AuIn2GaO5 in P-3m1 was studied in r²SCAN, where its E_f equals -1.6 eV atom⁻¹.